First-principles data

compound & space group & method & enthalpy of formation [eV atom⁻¹] \\
\hline
Ge1 Rh5 V2 & Pbam & DFT (r2SCAN) & -0.5 \\
Ca3 O12 Se4 Zn1 & I4$_1$/a & DFT (r2SCAN) & -1.8 \\